Computed values

[HSE06] NbTi3Sb2P2 (P3m1): cell volume V = 142.4 Å³, number of atoms in the cell = 8
[r2SCAN+D3(BJ)-ATM] ZnSe (P42/mnm): cell volume = 188.8 Å³, number of formula units Z = 4